Calculated properties

[DFT-r2SCAN] magnesium silicide Mg4Si (space group P4/nmm): net magnetic moment = 0.00 μB per formula unit
[r2SCAN+D4] mercury titanium molybdenum oxide HgTiMoO6 (space group Cm): net magnetic moment = 0.00 μB per formula unit
[LDA+U] BaSrSbVO6 (space group Pm) (remark: another spin order may be lower): net magnetic moment = 0.74 μB per formula unit
[DFT-r2SCAN] sodium manganese selenide NaMn5Se8 (space group Cm): net magnetic moment = 20.00 μB per formula unit
[DFT-r2SCAN] calcium silver gold arsenide Ca2AgAuAs2 (space group Pmmn): net magnetic moment = 0.00 μB per formula unit
[DFT-r2SCAN] europium gold phosphide EuAuP (space group I-4m2) (remark: another spin order may be lower): net magnetic moment = 6.97 μB per formula unit
[DFT (LDA)] Cu3Au-type MnNi3: net magnetic moment = 4.16 μB per formula unit
[r2SCANh] ZrSb12O20 (space group I23): net magnetic moment = 0.00 μB per formula unit
[DFT-PBEsol] calcium palladium aluminum silicide CaPdAlSi (space group Cmcm): net magnetic moment = 0.00 μB per formula unit
[DFT-r2SCAN] lutetium ruthenium silicide LuRuSi (space group P4/nmm): net magnetic moment = 0.00 μB per formula unit
[r2SCAN+rVV10] CsMn2Se3 (space group Cmcm): net magnetic moment = 0.00 μB per formula unit
[r2SCAN+rVV10] HgB2O3F2 (space group Cmc21): net magnetic moment = 0.00 μB per formula unit
[DFT-PBE] platinum cobalt nickel boride PtCoNi2B2 (space group Fmm2) (remark: another spin order may be lower): net magnetic moment = 1.02 μB per formula unit
[r2SCAN+rVV10] potassium niobium bromide K2Nb3Br9 (space group C2/m): net magnetic moment = 0.00 μB per formula unit
[r2SCAN0] orthorhombic CuGeO3 (space group Pmma) (remark: in its own antiferromagnetic order): net magnetic moment = 0.00 μB per formula unit
[HISS] manganese cobalt germanide MnCoGe (space group P63/mmc): net magnetic moment = 4.51 μB per formula unit
[DFT-r2SCAN] MnGe (manganese monogermanide) (space group P63/mmc): net magnetic moment = 3.07 μB per formula unit
[DFT-PBEsol] CaEr2Hg6 (space group P6/mmm) (remark: 4f moments left out): net magnetic moment = 0.00 μB per formula unit
[DFT-PBEsol] zinc hafnium nitride ZnHf4N3 (space group P63/mmc): net magnetic moment = 0.00 μB per formula unit
[DFT-r2SCAN] potassium iridium boride KIr2B (space group P4/mmm): net magnetic moment = 0.00 μB per formula unit
[DFT-r2SCAN] La2Pd4Al3 intermetallic (space group C2/m): net magnetic moment = 0.00 μB per formula unit
[DFT (LDA)] CrNi intermetallic (space group Pm-3m): net magnetic moment = 0.00 μB per formula unit
[HISS] gadolinium cobalt germanide GdCoGe3 (space group Fmm2) (remark: another spin order may be lower): net magnetic moment = 6.94 μB per formula unit
[r2SCAN+rVV10] Zr3Rh4Cd2 (space group I4/mmm): net magnetic moment = 0.00 μB per formula unit
[DFT-r2SCAN] LaCoO3 (lanthanum cobaltate) (space group P-1): net magnetic moment = 2.0 μB per formula unit
[DFT-r2SCAN] Ni4Rh3 intermetallic (space group C2/m): net magnetic moment = 6.17 μB per formula unit
[DFT-PBEsol] chromium tin silicide Cr2Sn3Si (space group C2) (remark: not the ground state): net magnetic moment = 3.98 μB per formula unit
[DFT-HSE06] calcium nitride CaN (space group R-3m): net magnetic moment = 0.00 μB per formula unit
[HSE06+D3] Cd2GeTe4 (space group I-4): net magnetic moment = 0.00 μB per formula unit
[LDA (VWN)] LiNi7 (space group Fm-3m): net magnetic moment = 3.65 μB per formula unit
[optB86b-vdW] gold gallium iodide AuGaI4 (space group P2/c): net magnetic moment = 0.00 μB per formula unit
[r2SCAN+rVV10] praseodymium platinum boride Pr2Pt8B (space group P-6m2) (remark: 4f moments left out): net magnetic moment = 0.00 μB per formula unit